Simulation summary

| Compound | Space group | Theory | E_hull [meV/atom] | E_coh per atom [eV atom⁻¹] | Density ρ [g/cm^3] |
|---|---|---|---|---|---|
| K2RbGeF8 | P2/m | r2SCAN meta-GGA | 17 | 3.86 | 3.37 |